DFT results

Ta<sub>3</sub>C<sub>2</sub> [R-3m, #166] by r2SCAN meta-GGA => conventional cell volume (hexagonal axes, Z = 3) 190.7 Å³